First-principles data

HSE run on NaSb3O4Br2 (Amm2) finished: unit-cell volume = 362.6 Å³, number of formula units Z = 2
GGA-PBEsol run on MnWN2 (P63/mmc) finished: unit cell volume = 73.79 Å³, number of atoms in the cell = 8
r²SCAN run on monoclinic PtCaF5 (#15) finished: conventional cell volume = 446.0 Å³, number of formula units Z = 4, volume per atom = 15.93 Å³
r²SCAN run on tetragonal Al2Ba4NaB8O18Br3 (#102) finished: unit-cell volume = 1028 Å³, number of atoms in the cell = 72